Ni3Zn2Ge (space group Cmmm)
functional: r²SCAN
electrons per atom (filled shells, Ni 3d): 9.0
band centre from the Fermi level (filled shells, Ni 3d): -2.04 eV
electrons per atom (filled shells, Zn 3d): 10
band centre from the Fermi level (filled shells, Zn 3d): -7.58 eV
electrons per atom (filled shells, Ge 4s): 1.5
band centre from the Fermi level (filled shells, Ge 4s): -10.01 eV

ordered MgPt₂Al₀.₅Ga₁.₅ (space group Fmm2, No. 42)
functional: GGA-PBEsol
formation energy: -0.72 eV/atom